r²SCAN+rVV10 with HSE06 band edges gives a film of MoO₃(100) on CuBSe₂(101) a VBO (MoO₃ − CuBSe₂) of -2.19 eV and a CBO (MoO₃ − CuBSe₂) of -1.33 eV.
r²SCAN with spin–orbit coupling gives CoInCr₄Se₈ (F4̄3m, no. 216) a μ₀M_spin of 0.38 T.
r²SCAN+rVV10 predicts that C14H14N2O4Zn (P-1) has a distance to the convex hull of 161 meV/atom, a cohesive energy of the solid of 4.98 eV/atom and a volumetric mass density of 1.72 g/cc.
r²SCAN predicts that Cr4Ni15Ga (P4/mmm) has an electric field gradient V_zz at Ga of 0.10 ×10²¹ V/m², a gallium electric field gradient (EFG) asymmetry parameter of 0.00, a magnitude of e²qQ/h at the Ga site of 0.407 MHz and a Ga NQR frequency ν_NQR (highest line) of 0.203 MHz.